At the DFT-r2SCAN level, Au2KCs3O (space group Immm, #71) shows a ΔE_f of -0.67 eV/atom.
According to r2SCAN+rVV10, cubic zinc monosulfide (without spin polarization) has a ΔE_f of -0.97 eV/atom. Experimentally, ZnS (zinc blende, F-43m) has a formation enthalpy of -203 kJ/mol (298 K).